Simulation summary

monoclinic C₄H₁₀O₃S (P2₁/c, #14) by r2SCAN+rVV10 -> electron mass (at 8° from the normal to the bc plane) 1.0 m_e, electron mass (along b) 2.8 m_e, electron mass (at 8° from c) 3.1 m_e
corundum-type Co₂O₃ by r2SCAN+U -> electron mass (in the ab plane) 2.9 m_e, electron mass (along c) 1.8 m_e